formula  space group  case  theory  remark  result
Ca2ZnIrO6  P21/c  (100) surface  DFT (r2SCAN)  -  surface energy 1.12 J/m²
Hf1 Mn1 Ni1 Ti1  P4mm  -  PET-OMat-S (machine-learned potential)  without LO-TO splitting  highest zone-center phonon frequency 297 cm⁻¹